Computed values

Crystal, Space group, Case, Functional, Remark, Result
TaPtAl, F-43m, electrons, HSE06 + SOC, -, "Seebeck coefficient (1e+18 cm⁻³ doping, 300 K) -426 μV K⁻¹; Seebeck coefficient (1e+19 cm⁻³ doping, 300 K) -233 μV K⁻¹; Seebeck coefficient (1e+20 cm⁻³ doping, 300 K) -82 μV K⁻¹; Seebeck coefficient (1e+21 cm⁻³ doping, 300 K) -22 μV K⁻¹"
glassy hafnium yttrium oxynitride (Hf0.67Y0.33O1.289N0.364), -, -, r²SCAN+rVV10, a learned potential made the glass; this method failed its lab check; its conductivities tend to be low, diffuson thermal conductivity (Allen-Feldman) at 300 K 0.805 W/m·K; thermal diffusivity a (T = 300 K) 0.337 mm²/s
trigonal ordered Sr0.5Ca0.5Si2, "P-3m1, #164", "(11-20) surface plane, 3.9 Å thick film", r²SCAN, -, surface ionisation energy 3.87 eV
hexagonal BaGdPd2P2, "P6_3/mmc, #194", (10-14) surface plane, r²SCAN, -, WF 3.48 eV
orthorhombic Ba2In5P5, "Pnma, #62", "(001) surface plane, terminated by Ba2InP over InP, In and P, from the bulk band edges", HSE06, -, CBM depth below vacuum 2.25 eV
wurtzite TlAs, -, (11-20) surface plane, r²SCAN, -, WF 4.80 eV
cubic Rb4Pa3US12, "Im-3m, #229", -, r²SCAN+rVV10, -, energy separation to the next valence band of the same spin 0.00 eV
monoclinic KAgZnCl4, "P2_1/m, #11", -, r²SCAN+rVV10, -, electron effective mass along [100] 0.40 m₀; electron effective mass along [010] 0.41 m₀; conduction-band effective mass normal to the (001) plane 0.47 m₀